According to SCAN, MgV2Pt3Ge3 (Imm2) has a unit cell volume (Z = 2) of 301.7 Å³.
According to DFT (LDA), pyrite-type MgTe2 has a cell volume V of 333.3 Å³ and a number of formula units Z of 4.
At the r2SCAN+rVV10 level, PtWSe4 (P3m1, trigonal) shows a volume of the conventional unit cell (6 atoms) of 130.3 Å³.
According to r2SCAN+rVV10, BiBa2H2 (I4/mmm, tetragonal) has a unit cell volume of 276.3 Å³, a number of atoms in the cell of 10 and a volume per atom of 27.63 Å³.